Br7Mo3Se in P3m1 was studied in r2SCAN+U+rVV10, where its strain ε of the layer when freed from the bulk equals 0.0 %, its center-to-center distance between adjacent layers in the bulk equals 6.13 Å and its shortest interlayer contact equals 3.78 Å.
Within hybrid DFT (HSE06), a film of AlAs(110) (F-43m) on Ge(110) (Fd-3m), lattice match 2 (remark: this method missed its lab check) is found to have a VBO (AlAs relative to Ge) of -1.13 eV and a CBO (AlAs relative to Ge) of 0.13 eV. In experiments on the interface of Ge with AlAs, the valence band offset is 0.95 eV (in size, photoemission) and the conduction band offset is 0.55 eV (AlAs's edge is the higher, 300 K).
AgCs2F6Pd in Fm-3m was studied in DFT (r2SCAN), where its E_form equals -2.14 eV per atom.
Cd2Sn2Sb3P in C2 was studied in hybrid DFT (HSE06), where its theoretical direct gap Eg^dir equals 0.34 eV and its bandgap calculated with spin–orbit coupling (SOC) equals 0.20 eV.
Within DFT (r2SCAN), Ca3N3Rh in Cmcm is found to have an elastic stiffness C11 of 188 GPa, an elastic stiffness C12 of 69.4 GPa, an elastic stiffness C13 of 43.5 GPa, an elastic stiffness C22 of 154 GPa, an elastic stiffness C23 of 37.7 GPa and an elastic stiffness C33 of 221 GPa.
Within DFT (r2SCAN), SnTa4 in C2/m is found to have an occupation n_5d per Ta atom of 4.0, a Ta 5d-band center vs. EF (occupied states) of -1.99 eV, an occupation n_5s per Sn atom of 1.3, a Sn 5s-band center vs. EF (occupied states) of -8.57 eV, an occupation n_5p per Sn atom of 2.9 and a Sn 5p-band center vs. EF (occupied states) of -3.97 eV.
AgAlCd2Se4 in I-42m (evaluated at temperature T = 300 K) was studied in r2SCAN+rVV10, where its phonon thermal conductivity (κph) equals 1.7 W m-1 K-1, its isotopically pure lattice thermal conductivity equals 1.7 W m-1 K-1, its lattice thermal conductivity at a grain size of 100 nm equals 0.95 W m-1 K-1, its lattice contribution to the thermal diffusivity equals 1.1 mm²/s, its ρc_v equals 1.49 MJ/(m³ K) and its anharmonic linewidth/frequency (heat-capacity-weighted, %) equals 3.8.
Ag2CdGeS3Te in P1 was studied in DFT (PBEsol), where its E_form equals -0.27 eV per atom.
Within r2SCAN+U, MgMn4O8 in R-3m is found to have an AFM ordering temperature (TN) of 100 K, a mean-field ordering temperature of 211 K, a Curie–Weiss temperature of -73 K, a bandwidth of the spin-wave dispersion of 55 meV, a maximum magnon velocity of 1.9 km/s and a magnon velocity (minimum) of 0.37 km/s.
AsMnNa in P4/nmm was studied in r2SCAN+rVV10, where its net magnetic moment μ equals 0.00 μ_B/atom.
FeSc2VO6 in P1 was studied in r2SCAN+U, where its E(VB) − E(VB−1) in the spin channel of the valence-band maximum equals 0.32 eV.
a film of BaTe2(112) (I4/mcm) on K2PtCl4(001) (P4/mmm), lattice match 2 was studied in r2SCAN+rVV10 with HSE06 band edges, where its VBO (BaTe2 relative to K2PtCl4) equals 2.54 eV and its CBO (BaTe2 relative to K2PtCl4) equals 0.549 eV.
Within DFT (r2SCAN), SrPt2Ga5 in Immm is found to have an elastic stiffness C11 of 133 GPa, an elastic stiffness C12 of 68.3 GPa, an elastic stiffness C13 of 40.5 GPa, an elastic stiffness C22 of 140 GPa, an elastic stiffness C23 of 62.3 GPa and an elastic stiffness C33 of 151 GPa.
GaNZr2 in P63/mmc was studied in r2SCAN with the coupling to phonons, where its Sommerfeld constant from r2SCAN with any spin-orbit coupling correction included equals 4.68 mJ/(mol K²).
AsCuIn2Te2 in I-4m2 (evaluated at temperature T = 600 K) was studied in r2SCAN+rVV10, where its median mean free path of heat carriers equals 58 nm, its median speed of heat-carrying phonons equals 1.9 km/s and its median lifetime of the phonons responsible for heat conduction equals 28 ps.
Within r2SCAN+rVV10, AgGaHfS4 in Imma is found to have a G of 27 GPa and an E of 74 GPa.
amorphous Hf90Zr10 oxide was studied in r2SCAN+rVV10 (remark: a learned potential made the glass), where its ε∞ equals 4.49 and its static dielectric constant (electronic + ionic) equals 22.4.
Within DFT (r2SCAN), AsCuS2 in R-3 is found to have a theoretical direct gap Eg^dir of 1.31 eV.
Within DFT (r2SCAN), LiO8PaTa2 in C2/m is found to have a V/N of 12.7 Å^3/atom.
Within r2SCAN with spin–orbit coupling, GeMnPt5 in P4/mmm is found to have a spin-only magnetisation of 0.46 T.
Within r2SCAN+U, AlCrMnO4 in Imma (evaluated at temperature T = 300 K) is found to have a median mean free path of heat carriers of 97 nm, a median speed of heat-carrying phonons of 4.2 km/s and a median lifetime of the phonons responsible for heat conduction of 21 ps.
Within DFT (r2SCAN), GaP(001) contacted by In is found to have an interface energy per unit area of 0.341 J/m².
Within DFT (r2SCAN), As2FrO8Sb in P-3 is found to have a convex hull distance ΔE_hull of 0.0 meV/atom, a crystal density of 4.93 g/cm³ and a SOC-corrected formation energy of -1.519 eV per atom.
defect chalcopyrite mercury selenogallate was studied in BEEF-vdW, where its E_form equals -0.47 eV per atom.